Simulation summary

Crystal; Space group; System; Functional; Remark; Formation energy [eV]
TlCuSe; P4/nmm; neutral F interstitial, 24-atom cell, from the pure elements; rev-vdW-DF2; -; -3.0
TaRhCu4; F-43m; neutral Cu-on-Ta antisite, 24-atom cell, from the pure elements; SevenNet-l3i5 (machine-learned potential); -; 1.3
yttrium fluoroselenide (YSeF); Pnma; neutral vacancy on the yttrium sublattice, 24-atom cell, from the pure elements; LDA; doubtful: it includes the strain energy of another functional's geometry; 8.5
VSiP; C2/m; neutral P vacancy, P-rich; r²SCAN; -; 0.8
Pt4SSe7; P3m1; neutral interstitial hydrogen atom, 36-atom cell, from the pure elements; HSE06+D3(BJ); doubtful: it includes the strain energy of another functional's geometry; 0.7
BaZnPF; P4/nmm; neutral vacancy on the phosphorus sublattice, P-rich; r²SCAN; -; 2.5
BaN3Cl; P21/m; neutral vacancy on the nitrogen sublattice (2-fold site), 30-atom cell, from the pure elements; PBEsol; -; 1.0
magnesium selenite (MgSeO3); Pnma; neutral vacancy on the selenium sublattice, Se-rich; r²SCAN; -; 5.2
La3Sb2S; P-3m1; neutral Sb interstitial, 24-atom cell, from the pure elements; r²SCAN; -; 2.0